| compound | symmetry | method | result |
|---|---|---|---|
| H₁₂N₈NiO₆ | P3̄c1 | DFT-HSE06 | electronic dielectric constant 2.66; index of refraction 1.63; optical birefringence 0.104; reflectance R (hν < Eg) 0.058; αel 17.6 Å³ per formula unit |
| B₆O₁₁Sr₂ | P2/c | DFT-r2SCAN | electronic dielectric constant 2.32 |
| AlMgRhZr | F4̄3m | DFT-r2SCAN | electronic dielectric constant 20.4; vibrational part of the static dielectric constant 18.5; index of refraction 4.52; optical birefringence 0.000; reflectance R (hν < Eg) 0.407; αel 13.7 Å³ per formula unit |
| Na₃O₄Sb | P2/c | r2SCANh | electronic dielectric constant 2.90; frequency of the softest optical mode at the Brillouin-zone center 87 1/cm; highest optical phonon frequency for q → 0 including the nonanalytic term 699 1/cm |
| MnNbO₃ | P1̄ | r2SCAN+U and HSE06 | electronic dielectric constant 5.58; vibrational part of the static dielectric constant 11.4; index of refraction 2.36; optical birefringence 0.412; reflectance R (hν < Eg) 0.164; αel 8.48 Å³ per formula unit |
| Nb₂Ni₄O₉ | Pbcn | DFT-HSE06 | electronic dielectric constant 4.83; index of refraction 2.20; optical birefringence 0.064; reflectance R (hν < Eg) 0.140; αel 21.3 Å³ per formula unit |
| S₃SnZr | Pnma | DFT-HSE06 | electronic dielectric constant 7.93; index of refraction 2.82; optical birefringence 0.221; reflectance R (hν < Eg) 0.227; αel 20.0 Å³ per formula unit |
| MgSbF6 | R-3 | DFT-HSE06 | electronic dielectric constant 2.46; index of refraction 1.57; optical birefringence 0.025; reflectance R (hν < Eg) 0.049; αel 8.68 Å³ per formula unit |
| La6FeSn2S14 | P3 | DFT-HSE06 | electronic dielectric constant 6.28; index of refraction 2.51; optical birefringence 0.001; reflectance R (hν < Eg) 0.185; αel 85.3 Å³ per formula unit |
| BaCuO₆Se₂ | P2₁/c | DFT-HSE06 | electronic dielectric constant 3.27; index of refraction 1.81; optical birefringence 0.045; reflectance R (hν < Eg) 0.083; αel 16.1 Å³ per formula unit |
| Se₄SnSr₃ | Pmm2 | r2SCAN and r2SCAN+rVV10 | electronic dielectric constant 7.51; vibrational part of the static dielectric constant 18.9; index of refraction 2.74; optical birefringence 0.463; reflectance R (hν < Eg) 0.217; αel 39.0 Å³ per formula unit |
| Mn3NbO8 | Cc | r2SCAN+U shifted to the HSE06 gap | electronic dielectric constant 5.71; index of refraction at 589 nm 2.55; Δn (long-wavelength limit) 0.168; refractive-index anisotropy at 589 nm 0.190; energy at which direct absorption first reaches 1 per micrometre 2.44 eV |